[hybrid DFT (HSE06)] As1 Cu3 Te4 (I-42m), Bi at the As position, 1 in 4: electronic DOS in a window of about ±0.4 eV centered on the Fermi energy = 0.194 states/eV per atom